DFT results

Compound; Theory; Remark; Result
amorphous Hf47Zr31Ti22 oxide; r²SCAN with HSE06's shift; a learned potential made the glass; "theoretical Tauc gap 4.356 eV; n(633 nm) 2.194"
melt-quenched amorphous Si32.9Al8.7O17.5N40.9; r²SCAN with HSE06's shift; a learned potential made the glass; "theoretical Tauc gap 4.836 eV; n(633 nm) 1.904"
melt-quenched amorphous SbS (atomic ratio Sb:S = 52:48); r²SCAN with HSE06's shift; "a learned potential made the glass; this method failed a lab check: Tauc gap, between like materials"; theoretical Tauc gap 0.938 eV
Ta₀.₆₅Zr₀.₂₉La₀.₀₆O₂.₂₉₅ glass; r²SCAN with HSE06's shift; a learned potential made the glass; "theoretical Tauc gap 4.746 eV; n(633 nm) 2.120"
amorphous Hf72Al17Zr11 oxide; r²SCAN with HSE06's shift; a learned potential made the glass; "theoretical Tauc gap 5.417 eV; n(633 nm) 2.068"
melt-quenched amorphous Si27.7Al14.3O20.3N37.7; r²SCAN with HSE06's shift; a learned potential made the glass; "theoretical Tauc gap 4.869 eV; n(633 nm) 1.898"
melt-quenched amorphous Si25.6Al5.1Zr3.4O65.8; r²SCAN with HSE06's shift; a learned potential made the glass; "theoretical Tauc gap 5.900 eV; n(633 nm) 1.561"
amorphous Ta80Ge20 oxide; r²SCAN with HSE06's shift; a learned potential made the glass; "theoretical Tauc gap 4.721 eV; n(633 nm) 2.037"
melt-quenched amorphous Si39.2B3.4O5.2N52.2; r²SCAN with HSE06's shift; a learned potential made the glass; "theoretical Tauc gap 4.229 eV; n(633 nm) 1.988"
melt-quenched amorphous Hf11.6Ta11.6Al9.9O66.9; r²SCAN with HSE06's shift; a learned potential made the glass; "theoretical Tauc gap 4.95 eV; n(633 nm) 2.016"
Ta₀.₆Si₀.₄O₂.₃ glass; r²SCAN with HSE06's shift; a learned potential made the glass; "theoretical Tauc gap 4.889 eV; n(633 nm) 1.854"
melt-quenched amorphous Ge2As5Se3; r²SCAN with HSE06's shift; "a learned potential made the glass; this method failed a lab check: Tauc gap, between like materials"; theoretical Tauc gap 1.00 eV
amorphous Hf72La20Al8 oxide; r²SCAN with HSE06's shift; a learned potential made the glass; "theoretical Tauc gap 5.583 eV; n(633 nm) 2.039"